Simulation summary

GaRh3O6 (Pc), temperature: 900, bands: hse06, carriers: electrons, doping: 19
functional: AMSET without the carriers' screening of phonons (r2SCAN's bands fitted to HSE06's, with spin-orbit coupling)
Seebeck coefficient calculated with AMSET at 900 K and an electron concentration of 10¹⁹ cm⁻³: -618 μV K⁻¹
maximum n-type power factor at 900 K (AMSET): 16.9 μW/(cm K²)
n-type PF_max at 900 K (AMSET, best axis): 19.5 μW/(cm K²)
n-type power factor anisotropy at 900 K (AMSET, best-axis peak over worst-axis value at the same doping): 1.6
maximum figure of merit zT under electron doping at 900 K using an assumed lattice thermal conductivity: 1.02